Task: estimate the r2SCAN result for Ge2Sn4Se5Te (P3m1) (-1.5% biaxial strain in the (11-20) plane).
Answer: strain energy per atom 2.655 meV/atom and average in-plane stress (tensile positive) -1.084 GPa

Task: estimate the PET-MAD-S 1.6 (machine-learned potential) result for CoNi2CuSn4 (P3m1) (+3.38% shear strain between [0001] and [11-20]).
Answer: strain energy per atom 4.371 meV/atom and shear stress 2.396 GPa

Q: What does EAM (force field) give for L12 Co3Ta (Pm-3m, No. 221) ((001)-plane biaxial strain: +1.5%, cell clamped out of plane)?
A: The strain energy per atom is 8.118 meV/atom and the average in-plane stress (tensile positive) is 6.803 GPa.

Q: What does r2SCAN give for hexagonal CdTe (uniaxially strained by -0.5% along [0001])?
A: The strain energy per atom is 0.148 meV/atom and the uniaxial stress (tension positive) is -0.270 GPa.

Task: estimate the GFN1-xTB (tight binding) result for CaGa4O7 (C2/c) (+0.5% uniaxial strain along [010]).
Answer: strain energy per atom 0.115 meV/atom and uniaxial stress (tension positive) 0.545 GPa

Task: estimate the r2SCAN result for Hg5CdS2Se4 (P1, No. 1) (-1% (001) biaxial strain).
Answer: strain energy per atom 1.288 meV/atom and average in-plane stress (tensile positive) -0.732 GPa

Q: What does MACE-MPA-0 (machine-learned potential) give for CdPb6Se7 (I4/mmm, No. 139) (-1% (110) biaxial strain)?
A: The strain energy per atom is 2.023 meV/atom and the average in-plane stress (tensile positive) is -1.136 GPa.

Q: What does vdW-DF3-opt2 give for MgCaBaTe3 (Cmcm, No. 63) (-1.5% (100) biaxial strain)?
A: The strain energy per atom is 2.435 meV/atom and the average in-plane stress (tensile positive) is -0.760 GPa.

Q: What does MACE-MPA-0 (machine-learned potential) give for ordered Mg0.5Zn0.5Se (P3m1, No. 156) (uniaxially strained by -3% along [0001])?
A: The strain energy per atom is 4.932 meV/atom and the uniaxial stress (tension positive) is -1.981 GPa.

Q: What does mBEEF give for CdAgY2 (P4/mmm, No. 123) (+3.6% (001) biaxial strain) (remark: doubtful)?
A: The strain energy per atom is 20.75 meV/atom.

Task: estimate the PET-MAD-S 1.6 (machine-learned potential) result for Pd2As (Cmc21) (-1.2% biaxial strain in the (001) plane).
Answer: strain energy per atom 1.604 meV/atom and average in-plane stress (tensile positive) -1.431 GPa

Q: What does PET-OMat-S (machine-learned potential) give for Al3CuFe2 (P4/mmm, No. 123) (+1.5% strain along the [110] axis, no transverse cell relaxation)?
A: The strain energy per atom is 2.457 meV/atom and the uniaxial stress (tension positive) is 4.216 GPa.

Q: What does PET-OMAD-S (machine-learned potential) give for Ca2Sn3O8 (C2/m) (+2% uniaxial strain along [010])?
A: The strain energy per atom is 2.730 meV/atom and the uniaxial stress (tension positive) is 3.061 GPa.

Task: estimate the SevenNet-l3i5 (machine-learned potential) result for GaCo3 (Pm-3m, No. 221) ((001)-plane biaxial strain: +2%, cell clamped out of plane).
Answer: strain energy per atom 8.470 meV/atom and average in-plane stress (tensile positive) 5.613 GPa

Q: What does PET-OMat-S (machine-learned potential) give for dreyerite (VBiO4) ((001)-plane biaxial strain: +2.4%, cell clamped out of plane)?
A: The strain energy per atom is 10.80 meV/atom and the average in-plane stress (tensile positive) is 4.441 GPa.

Q: What does r2SCAN+rVV10 give for C4H16Cl6N2Pt (Immm) (-1.6% uniaxial strain along [100])?
A: The strain energy per atom is 0.231 meV/atom and the uniaxial stress (tension positive) is -0.363 GPa.

Q: What does GFN1-xTB (tight binding) give for Sn3Ge8Pb (P3m1, No. 156) (-2.25% (11-20) biaxial strain)?
A: The strain energy per atom is 6.662 meV/atom and the average in-plane stress (tensile positive) is -1.715 GPa.

Q: What does r2SCAN give for hexagonal CdS (uniaxially strained by -1.5% along [1-100])?
A: The strain energy per atom is 0.942 meV/atom and the uniaxial stress (tension positive) is -0.695 GPa.

Q: What does PET-OMat-S (machine-learned potential) give for WS3 (Pm-3m, No. 221) (uniaxially strained by +0.5% along [111])?
A: The strain energy per atom is 0.103 meV/atom and the uniaxial stress (tension positive) is 0.282 GPa.

Task: estimate the r2SCAN result for BiSrO3 (P2_1/c, No. 14) (applied [100]–[010] shear of +2.25%).
Answer: strain energy per atom 1.566 meV/atom and shear stress 1.438 GPa

Task: estimate the PET-OMat-S (machine-learned potential) result for rock-salt MgO (+2.25% strain along the [111] axis, no transverse cell relaxation).
Answer: strain energy per atom 5.116 meV/atom and uniaxial stress (tension positive) 7.448 GPa

Task: estimate the PBEsol result for Hg2GeSiAs4 (I-4) (-2% uniaxial strain along [001]).
Answer: strain energy per atom 1.441 meV/atom and uniaxial stress (tension positive) -0.920 GPa

Task: estimate the MACE-MPA-0 (machine-learned potential) result for stannite-type SnCdCu2Te4 (uniaxially strained by +3% along [100]).
Answer: strain energy per atom 2.345 meV/atom and uniaxial stress (tension positive) 0.832 GPa

Task: estimate the r2SCAN+D3(BJ) result for Li3Sb (Fm-3m) (+1.2% shear strain between [110] and [001]).
Answer: strain energy per atom 0.424 meV/atom and shear stress 0.669 GPa

Task: estimate the vdW-DF-cx result for rokühnite (H4FeO2Cl2) (uniaxially strained by +3% along [001]) (remark: doubtful).
Answer: strain energy per atom 1.223 meV/atom

Q: What does PET-OMat-S (machine-learned potential) give for Ga2Se2Te (I4_1md, No. 109) (+1.5% (100) biaxial strain)?
A: The strain energy per atom is 1.803 meV/atom and the average in-plane stress (tensile positive) is 0.578 GPa.

Task: estimate the r2SCAN result for ordered BaHf0.5Zr0.5F6 (C222, No. 21) (+0.5% (100) biaxial strain).
Answer: strain energy per atom 0.155 meV/atom and average in-plane stress (tensile positive) 0.932 GPa

Q: What does LDA give for AlIrMnTa (F-43m, No. 216) (uniaxially strained by +0.75% along [111])?
A: The strain energy per atom is 0.792 meV/atom and the uniaxial stress (tension positive) is 2.482 GPa.

Task: estimate the r2SCAN+D3(BJ) result for Ba2SeH2 (I4/mmm, No. 139) (-1% (100) biaxial strain).
Answer: strain energy per atom 1.303 meV/atom and average in-plane stress (tensile positive) -0.883 GPa

Q: What does HSE06 give for spinel Ge3N4 (-2.4% (110) biaxial strain) (remark: doubtful: two programs disagree under PBEsol)?
A: The strain energy per atom is 23.06 meV/atom.

Task: estimate the r2SCAN+D3(BJ) result for Bi2Cu2O2SSe (P4mm, No. 99) (uniaxially strained by -1.2% along [001]).
Answer: strain energy per atom 0.559 meV/atom and uniaxial stress (tension positive) -0.908 GPa

Q: What does PET-OMat-S (machine-learned potential) give for InGaZnO4 (R3m) (+3% shear strain between [11-20] and [1-100])?
A: The strain energy per atom is 1.953 meV/atom and the shear stress is 1.675 GPa.